With r2SCAN, we obtain for Sc₄TiIn₃ [I4/mmm, #139] a mean Bader atomic volume of scandium of 13.6 Å^3, a mean Bader atomic volume of titanium of 22.8 Å^3 and a mean Bader atomic volume of indium of 33.1 Å^3.

With r2SCAN+rVV10, we obtain for Y₄MgSe₇ [Cm, #8] a mean Bader atomic volume of yttrium of 15.2 Å^3, a mean Bader atomic volume of magnesium of 6.1 Å^3 and a mean Bader atomic volume of selenium of 33.1 Å^3.

With r2SCAN+rVV10, we obtain for Ba₈As₃PI₄ [R3̄m, #166] a mean Bader atomic volume of barium of 30.5 Å^3, a mean Bader atomic volume of arsenic of 47.8 Å^3, a mean Bader atomic volume of phosphorus of 45.3 Å^3 and a mean Bader atomic volume of iodine of 55.5 Å^3.

Calculations on Nb₂Co₅ZnB₂ [P4/mbm, #127] with r2SCAN yield a mean Bader atomic volume of niobium of 12.7 Å^3, a mean Bader atomic volume of cobalt of 11.3 Å^3, a mean Bader atomic volume of zinc of 11.8 Å^3 and a mean Bader atomic volume of boron of 7.8 Å^3.

With r2SCAN, we obtain for CaAlSi [I4₁md, #109] a mean Bader atomic volume of calcium of 14.5 Å^3, a mean Bader atomic volume of aluminum of 14.5 Å^3 and a mean Bader atomic volume of silicon of 37.1 Å^3.

Calculations on Ca5Pt2Sn [I4/mcm] with r2SCAN yield a mean Bader atomic volume of calcium of 16.2 Å^3, a mean Bader atomic volume of platinum of 38.6 Å^3 and a mean Bader atomic volume of tin of 62.6 Å^3.

Calculations on Sr₃SnS₄ [I4/mmm, #139] with r2SCAN+rVV10 yield a mean Bader atomic volume of strontium of 18.6 Å^3, a mean Bader atomic volume of tin of 24.0 Å^3 and a mean Bader atomic volume of sulfur of 33.1 Å^3.

With r2SCAN, we obtain for coldwellite (Pd₃Ag₂S) a mean Bader atomic volume of palladium of 16.4 Å^3, a mean Bader atomic volume of silver of 17.0 Å^3 and a mean Bader atomic volume of sulfur of 13.5 Å^3.